Simulation summary

Pd13S3 [Fd-3m] by DFT-r2SCAN -> unit-cell volume (128 atoms) 1900 Å³, volume per atom 14.84 Å³
PdAg7 [Fm-3m] by DFT-r2SCAN -> unit-cell volume (Z = 4) 541.4 Å³, volume per atom 16.92 Å³